Calculated properties

1. SrAuZn₃ (I4mm, No. 107): DFT-r2SCAN bulk elastic modulus 64 GPa